{"compound": "Ca8AsP3I4", "space_group": "No. 166", "system": "iodine vacancy defect, Wyckoff position 9d at (0.5, 0, 0.5)", "method": "r2SCAN+rVV10 with HSE06 band edges", "0–0 transition energy for hole capture starting from charge state 0 [eV]": 1.32, "lattice reorganization energy λ (h⁺ capture, initial q = 0) [eV]": 0.38, "average phonon energy for hole capture in charge state 0 [meV]": 25, "lower bound to the Huang-Rhys S factor for hole capture at a centre in charge state 0": 15.3, "classical barrier ΔEb for non-radiative hole capture in the 0 charge state [eV]": 0.58, "luminescence band maximum for radiative capture of a hole by the defect with charge 0 [eV]": 0.94}
{"compound": "ZrRhSb", "space_group": "F-43m", "system": "C on Sb's site", "method": "r2SCAN with HSE06 band edges", "remark": "further charges may be stable", "E_ZPL (electron capture, initial charge 0) [eV]": 1.26, "Franck–Condon relaxation energy on electron trapping by the 0 charge state [eV]": 0.36, "mean phonon energy Eph for capture of an electron by the 0 charge state [meV]": 19, "Huang–Rhys factor (lower bound) for electron capture in the 0 charge state": 18.8, "configuration-coordinate crossing-point barrier for electron capture by the 0 charge state [eV]": 0.57, "emission peak energy for radiative electron capture in charge state 0 [eV]": 0.90}